When InSbSe (C2/m) is calculated with r2SCAN+rVV10, the IP of the freestanding monolayer is 5.173 eV, the vacuum level difference across the freestanding monolayer is 0.00 eV, the calculated ΔEg (free-standing 1L − bulk) is 0.00 eV, the 2D magnetization M2D of a freestanding layer is 0 μB per nm² and the layer exfoliation energy is 18.7 meV/Å².